First-principles data

Q: What does r2SCAN+SOC give for CoNi₄ intermetallic [I4/m, tetragonal]?
A: The net magnetic moment is 4.70 μB/formula unit.

Task: estimate the r2SCAN+rVV10 result for Mn₅Cu₈Sb (manganese copper antimonide) [Cmmm, orthorhombic].
Answer: net magnetic moment 11.92 μB/formula unit

Q: What does r2SCAN+rVV10 give for NaAgOsBr₆ (sodium silver osmium bromide) [P3̄1c, trigonal]?
A: The net magnetic moment is 0.00 μB/formula unit.

Task: estimate the r2SCAN+rVV10 result for C₁₄H₁₈Cl₄MoN₂ [C2/m, monoclinic].
Answer: net magnetic moment 2.00 μB/formula unit

Task: estimate the r²SCAN result for Ta₂Co₃Si (tantalum cobalt silicide) [P6₃/mmc, hexagonal] (remark: the magnetic order is undecided).
Answer: net magnetic moment 0.39 μB/formula unit

Q: What does r²SCAN give for BeB₁₂H₁₂ [R3̄, rhombohedral]?
A: The net magnetic moment is 0.00 μB/formula unit.

Q: What does r2SCAN+rVV10 give for Mg₂CdAs₂ (magnesium cadmium arsenide) [P3̄m1, trigonal]?
A: The net magnetic moment is 0.00 μB/formula unit.

Task: estimate the r²SCAN result for V2CrO3F3 [P21] (remark: another spin order may be lower).
Answer: net magnetic moment 7.00 μB/formula unit